Calculated properties

1. ZnCu6Ge (space group P-6m2): GGA-PBEsol unit cell volume 95.96 Å³, number of atoms in the cell 8
2. Cd6Zr7TcB14O42 (space group R-3): r2SCAN meta-GGA unit cell volume (hexagonal axes, 210 atoms) 2314 Å³